{"compound": "Ti4MoC5", "space_group": "I4/m", "system": "spin-orbit: if heavy", "method": "linear response in r2SCAN", "electron-phonon coupling λ in r2SCAN, with any correction for spin-orbit coupling": 0.66}